Simulation summary

When Au4SrSb in #216 is calculated with r2SCAN meta-GGA, the field gradient Vzz (Sr) is 0.00 ×10²¹ V/m² and the field gradient Vzz (Sb) is 0.00 ×10²¹ V/m².
When LaScNi2Ge2 in P-3m1 is calculated with r2SCAN meta-GGA, the field gradient Vzz (Ge) is 7.55 ×10²¹ V/m², the field gradient's asymmetry (Ge) is 0.00, the quadrupole coupling size (Ge) is 35.8 MHz and the highest NQR line (Ge) is 5.97 MHz.
We ran r2SCAN meta-GGA on SnZnHfMg in #47 and found that its field gradient Vzz (Sn) is 17.2 ×10²¹ V/m² and its field gradient's asymmetry (Sn) is 0.49.
We ran r2SCAN+U+rVV10 on CrFeO2Cl2 in #25 and found that its field gradient Vzz (Fe) is -3.05 ×10²¹ V/m², its field gradient's asymmetry (Fe) is 0.53, its field gradient Vzz (Cr) is -3.38 ×10²¹ V/m², its field gradient's asymmetry (Cr) is 0.16, its quadrupole coupling size (Cr) is 12.3 MHz and its highest NQR line (Cr) is 6.16 MHz.
When In4AgCa in #63 is calculated with r2SCAN meta-GGA, the field gradient Vzz (Ca) is 1.23 ×10²¹ V/m², the field gradient's asymmetry (Ca) is 0.33, the quadrupole coupling size (Ca) is 1.22 MHz, the highest NQR line (Ca) is 0.258 MHz, the field gradient Vzz (Ag) is 0.86 ×10²¹ V/m² and the field gradient's asymmetry (Ag) is 0.39.
We ran r2SCAN meta-GGA on Ca4Al6O12(SO4) (calcium sulfoaluminate) in #82 and found that its field gradient Vzz (Ca) is 2.82 ×10²¹ V/m², its field gradient's asymmetry (Ca) is 0.47, its quadrupole coupling size (Ca) is 2.78 MHz, its highest NQR line (Ca) is 0.583 MHz, its field gradient Vzz (S) is -0.172 ×10²¹ V/m² and its field gradient's asymmetry (S) is 0.00.
We ran r2SCAN meta-GGA on MgB12 in Fm-3m and found that its field gradient Vzz (Mg) is 0.00 ×10²¹ V/m², its field gradient Vzz (B) is 1.51 ×10²¹ V/m², its field gradient's asymmetry (B) is 0.83, its quadrupole coupling size (B) is 1.48 MHz and its highest NQR line (B) is 0.821 MHz.
We ran r2SCAN+rVV10 on C13H21NO2S2 in #4 and found that its field gradient Vzz (N) is -10.6 ×10²¹ V/m², its field gradient's asymmetry (N) is 0.30, its quadrupole coupling size (N) is 5.23 MHz and its highest NQR line (N) is 4.32 MHz.